We ran PBE on Sn3RbCs2I9 in P-3m1, No. 164 and found that its unit cell volume is 740.6 Å³ and its number of atoms in the cell is 15.
When TaPb5Sb3O15 in P3m1, No. 156 is calculated with MACE-MPA-0 (machine-learned potential), the unit cell volume is 338.3 Å³ and the number of atoms in the cell is 24.
When Nb2Co3Sn in P63/mmc is calculated with PBEsol, the unit cell volume (12 atoms) is 166.6 Å³ and the volume per atom is 13.89 Å³.
We ran PET-OMAD-S+D3(BJ) (machine-learned potential) on Cd4SSe2Te in P-4m2, No. 115 and found that its unit cell volume is 221.8 Å³, its number of atoms in the cell is 8 and its volume per atom is 27.73 Å³.
We ran r2SCAN on CdLiP in P63mc, No. 186 and found that its unit cell volume is 113.3 Å³, its number of atoms in the cell is 6 and its volume per atom is 18.88 Å³.
When TiNb8 in I4/mmm, No. 139 is calculated with r2SCAN, the unit cell volume is 322.2 Å³ and the number of formula units Z is 2.
When AlWCP in P3m1 is calculated with PBEsol, the unit cell volume (4 atoms) is 59.98 Å³.
We ran r2SCAN on Mg2GeSiN4 in Pmn21 and found that its unit cell volume is 177.8 Å³ and its number of formula units Z is 2.
When Ir2DySi2 in P4/nmm, No. 129 is calculated with r2SCAN, the unit cell volume (10 atoms) is 165.1 Å³.
We ran r2SCAN on ZnCuO2 in P3m1, No. 156 and found that its unit cell volume is 46.41 Å³, its number of atoms in the cell is 4 and its volume per atom is 11.60 Å³.
We ran r²SCAN+rVV10 on AsS in C2/m, No. 12 and found that its unit cell volume (Z = 4) is 194.6 Å³.
We ran PBEsol on Zn7S6Te in Imm2, No. 44 and found that its unit cell volume is 568.4 Å³ and its number of formula units Z is 2.
We ran r2SCAN on Co4SiGe3 in R3, No. 146 and found that its unit cell volume (hexagonal axes) is 279.9 Å³ and its number of formula units Z is 3.
When NbHfN2 in I41/amd, No. 141 is calculated with r2SCAN, the unit cell volume (16 atoms) is 178.9 Å³.
We ran r2SCAN on V3Pd2 in I4/mmm and found that its unit cell volume (Z = 2) is 139.0 Å³.
We ran r2SCAN on Y3C5 in P4/mmm and found that its unit cell volume is 119.7 Å³ and its number of formula units Z is 1.